Compound; Space group; Method; Result
Pd4BaLi8; I4/mmm; r²SCAN; volume of the unit cell (26 atoms) 451.1 Å³
tetragonal double perovskite barium holmium tantalate; -; GGA-PBEsol; "volume of the unit cell 295.0 Å³; number of atoms in the cell 20"